Calculated properties

| Crystal | Symmetry | Method | Remark | Result |
|---|---|---|---|---|
| tetragonal KCuNiF6 | P4/nmm, No. 129 | r2SCAN+U | - | crystallographic density Dx 3.90 g/cm3; formation energy ΔEcp relative to the most competing phases 19 meV/atom |
| cubic MgRhTe | F-43m, No. 216 | r2SCAN+rVV10 | - | crystallographic density Dx 7.11 g/cm3; atomization energy per atom 3.97 eV/atom; electronic density of states at the Fermi level N(EF) 0.48 per eV per atom |
| aluminum sodium oxide glass (Na/(Al+Na) = 0.29) | - | r2SCAN+rVV10 | a learned potential made the glass | dens. 2.747 g/cm3; modulus of elasticity in tension 104.622 GPa; mean coordination of the cations 4.622; average bond length 2.002 angstrom; energy of formation ΔEf -2.985 eV/atom |
| tin zinc indium germanium oxide glass (Zn/(Sn+Zn+In+Ge) = 0.28, In/(Sn+Zn+In+Ge) = 0.27, Ge/(Sn+Zn+In+Ge) = 0.05) | - | r2SCAN+rVV10 | a learned potential made the glass | dens. 6.439 g/cm3; modulus of elasticity in tension 119.874 GPa; mean coordination of the cations 5.465; average bond length 2.072 angstrom; energy of formation ΔEf -1.731 eV/atom |